Crystal	Symmetry	Functional	Remark	Highest optical phonon frequency at Γ [1/cm]
Ba2Ge	Pnma	r2SCAN	without LO-TO splitting	134